Simulation summary

the study of adsorption in HSE06 (starting from r2SCAN's structures) run on Sc2GeSe in R-3m, (10-14) surface finished: ΔE_O* (HSE06) = -0.66 eV
r2SCAN+rVV10 run on C18H18O5 in #5 finished: electron DOS mass m_de = 6.8 m₀, conduction-band effective DOS at 300 K = 4.4e+20 per cm³, spacing of the two lowest CBs = 0.06 eV, hole effective mass = 4.5 m₀, hole density-of-states effective mass = 7.4 m₀, effective density of states for holes at T = 300 K = 5.1e+20 per cm³
DFT (PBEsol) run on ScK2SbTe3S in #6, uniaxial strain ε = -1.2% along [001] finished: ε_s = 21.6
DFT (r2SCAN) run on Ga2BiBO6 in #15 finished: 4p orbital population per Ga atom (occupied states) = 0.8, centroid of the occupied Ga 4p PDOS (E_VBM = 0) = -3.84 eV, 2p orbital population per B atom (occupied states) = 1.0, centroid of the occupied B 2p PDOS (E_VBM = 0) = -5.24 eV, 2p orbital population per O atom (occupied states) = 4.9, centroid of the occupied O 2p PDOS (E_VBM = 0) = -2.67 eV
r2SCAN+U run on WCrSr2O6 in #14 finished: ΔE_hull = 13 meV/atom, theoretical density = 6.94 g/cm^3
DD-RSH-CAM run on CdPb3Se4 in #12 finished: theoretical smallest direct gap = 1.325 eV
DFT (r2SCAN) run on CuNiSb2 (01-11) in #164, nonmagnetic calculation finished: surface energy γ = 0.80 J/m2
r2SCAN+rVV10 run on NaRb2SbCl6 in #225 finished: ΔE_hull = 29 meV/atom, E_coh = 3.15 eV atom⁻¹, theoretical density = 2.96 g/cm^3, heat of formation with spin-orbit effects included = -1.797 eV atom⁻¹